Calculations on the vanadium nitride VN (P6₃/mmc) with r2SCAN meta-GGA yield a volume of the conventional unit cell of 33.80 Å³ and a number of formula units Z of 2. Calculations on NaAs₄O₆Br (P6/mmm) with r2SCAN+rVV10 yield a unit cell volume of 205.3 Å³ and a number of atoms in the cell of 12. Calculations on GaBPAs (Pmm2) with r2SCAN meta-GGA yield a cell volume V (4 atoms) of 67.05 Å³. With r2SCAN meta-GGA, we obtain for the Na-Pb-Sn compound Na₂PbSn (Fm-3m) a cell volume (Z = 4) of 423.8 Å³. Calculations on Pb4SeTeS2 (Cmmm) with AM05 yield a conventional cell volume (16 atoms) of 457.5 Å³. With r2SCAN+D3(BJ)-ATM, we obtain for Ga₅BSb₆ (Pmm2) a unit cell volume of 318.0 Å³ and a number of formula units Z of 1. With DFT (PBEsol), we obtain for the yttrium niobium carbide YNbC₂ (R-3m) a conventional cell volume (hexagonal axes, 12 atoms) of 154.6 Å³ and a volume per atom of 12.88 Å³. Calculations on the zirconium niobium tungsten sulfide ZrNb₂WS₈ (P3m1) with r2SCAN+D3(BJ) yield a unit cell volume of 237.8 Å³ and a number of formula units Z of 1. With HSE06 hybrid DFT, we obtain for Pb₃STe₂ (Immm) a volume of the unit cell of 382.1 Å³ and a number of atoms in the cell of 12. With r2SCAN+rVV10, we obtain for the radium barium iodide RaBaI₃ (Cmc2₁) a conventional cell volume of 1858 Å³, a number of formula units Z of 8 and a volume per atom of 46.46 Å³. With r2SCAN+rVV10, we obtain for BaHfS3 (P63/mmc) a cell volume of 249.8 Å³, a number of formula units Z of 2 and a volume per atom of 24.98 Å³. With r2SCAN meta-GGA, we obtain for In₃CuSb₂Te₂ (P-4m2) a cell volume (Z = 1) of 262.4 Å³ and a volume per atom of 32.80 Å³. Calculations on Zn₂Mg₂S₃Se (P3m1) with r2SCAN meta-GGA yield a unit cell volume of 175.3 Å³, a number of formula units Z of 1 and a volume per atom of 21.91 Å³. Calculations on HfPt2Se5Te (Cm) with optB88-vdW yield a cell volume V (18 atoms) of 447.0 Å³. Calculations on Nb₆C₂O₃N (Cm) with r2SCAN meta-GGA yield a unit cell volume of 282.8 Å³, a number of atoms in the cell of 24 and a volume per atom of 11.79 Å³. Calculations on SnMg₂SiN₄ (Pc) with DFT (PBEsol) yield a unit cell volume (16 atoms) of 195.4 Å³ and a volume per atom of 12.21 Å³. With HSEsol, we obtain for the gallium tin telluride Ga₂SnTe (I-42d) a cell volume (Z = 4) of 465.4 Å³. With DFT-LDA, we obtain for GaAl2BSb4 (R3m) a cell volume (hexagonal axes, Z = 3) of 611.9 Å³. With r2SCAN meta-GGA, we obtain for the hafnium vanadium carbide Hf₃VC₄ (Pmmm) a unit cell volume of 93.07 Å³ and a number of atoms in the cell of 8. With r2SCAN meta-GGA, we obtain for MnBaSbSe₄ (P2₁/c) a volume of the conventional unit cell (56 atoms) of 1555 Å³. With PET-OMat-S (machine-learned potential), we obtain for D022 GaMn₃ (I4/mmm) a unit cell volume (Z = 2) of 99.50 Å³. Calculations on rock-salt LaS (Fm-3m) with WC yield a cell volume of 196.6 Å³, a number of atoms in the cell of 8 and a volume per atom of 24.57 Å³. Calculations on the scandium niobium silicide Sc₂Nb₃Si₄ (P4₁2₁2) with r2SCAN meta-GGA yield a cell volume of 604.8 Å³, a number of atoms in the cell of 36 and a volume per atom of 16.80 Å³. Calculations on Al2NP (Cm) with DFT (PBEsol) yield a cell volume V (Z = 4) of 234.7 Å³. With AM05, we obtain for La2YHf (Pmmm) a volume of the conventional unit cell (4 atoms) of 118.6 Å³. Calculations on the lanthanum yttrium manganese silicide La₃YMn₄Si₄ (P4mm) with r2SCAN meta-GGA yield a cell volume V (Z = 1) of 258.0 Å³. With SevenNet-l3i5 (machine-learned potential), we obtain for the strontium gold arsenide SrAuAs (Cmcm) a volume of the unit cell of 307.0 Å³ and a number of formula units Z of 4. Calculations on ordered TlBr₀.₅Cl₀.₅ (P4/mmm) with DFT (PBEsol) yield a conventional cell volume (4 atoms) of 113.7 Å³ and a volume per atom of 28.42 Å³. With PET-MAD-S 1.6+D3(BJ) (machine-learned potential), we obtain for Mo₃WS₆Se₂ (Pmm2) a cell volume V of 222.2 Å³, a number of atoms in the cell of 12 and a volume per atom of 18.51 Å³. Calculations on the sodium thallium indium iodide Na₂TlInI₄ (Imma) with DFT (PBEsol) yield a unit cell volume of 1176 Å³ and a number of atoms in the cell of 32. With HSE06 hybrid DFT, we obtain for the zirconium indium arsenide Zr₂InAs (Cm) a unit cell volume (Z = 2) of 178.1 Å³. Calculations on WFePd14 (P4/mmm) with r2SCAN meta-GGA yield a cell volume of 236.6 Å³, a number of atoms in the cell of 16 and a volume per atom of 14.79 Å³.